Computed values

We ran r²SCAN+rVV10 on Rb3CuHg2Cl8 (P-3m1) and found that its average electron effective mass is 0.44 m_0.
When MnAl2 (P6/mmm) is calculated with RPA@PBEsol (remark: not the ground state; doubtful: it includes the strain energy of another functional's geometry), the formation energy per atom is -0.03 eV/atom.
When Cr4RuIr (F-43m) is calculated with r2SCAN meta-GGA, the D(EF) with spin-orbit interaction is 0.73 per eV per atom and the E_coh with spin-orbit coupling is 4.30 eV/atom.
When La2Au4GeSi3 (P-4m2) is calculated with r2SCAN meta-GGA, the colour parameter L* is 78, the CIE a* is -2, the CIELAB b* is 0.00 and the chroma C* is 2.